## Hf3ZrS8 in C2/m
PET-OMAD-S+D3(BJ) (machine-learned potential) results
unit cell volume: 497.3 Å³
number of formula units Z: 2

## BaCd in Pm-3m
r2SCAN+rVV10 results
unit cell volume (Z = 1): 73.90 Å³

## La3Si2C2 in I4/mmm
PBEsol results
unit-cell volume (14 atoms): 289.8 Å³

## Zr4Zn2O in P-1
HSE06 results
volume of the conventional unit cell: 123.2 Å³
number of atoms in the cell: 7

## Hf2TiC3 in P-3m1
vdW-DF2 results
cell volume (6 atoms): 74.75 Å³

## Ga4Ge3 in C2/m
r²SCAN results
unit-cell volume (Z = 20): 2962 Å³

## Mg3Te2Se in Cc
r2SCAN+rVV10 results
unit cell volume: 737.5 Å³
number of atoms in the cell: 24

## Cs2ThBr5I in I4mm
PBEsol results
unit cell volume (18 atoms): 719.7 Å³
volume per atom: 39.98 Å³

## La3InB in Pm-3m
r²SCAN results
unit cell volume (Z = 1): 152.9 Å³
volume per atom: 30.59 Å³

## iridium (Ir)
r2SCAN+D3(BJ) results
unit cell volume (4 atoms): 56.27 Å³

## Ba2MnTaO6 in I4/mmm
PBE+U results
unit-cell volume: 274.4 Å³
number of atoms in the cell: 20

## ordered Hf0.5Zr0.5TaS4 in P2/m
PBE+D3(BJ) results
unit cell volume: 238.1 Å³
number of atoms in the cell: 12

## CuAu-ordered Ga0.5Al0.5As in P-4m2
MS2 results
unit cell volume (4 atoms): 90.83 Å³
volume per atom: 22.71 Å³

## RbSnH in P21/m
PET-MAD-S 1.6 (machine-learned potential) results
volume of the conventional unit cell: 183.7 Å³
number of formula units Z: 2
volume per atom: 30.62 Å³

## Ti4ZnGeC2 in P-6m2
r²SCAN results
conventional cell volume (Z = 1): 108.0 Å³

## KAcRh4As4 in Cmmm
r2SCAN+rVV10 results
volume of the unit cell (Z = 2): 402.4 Å³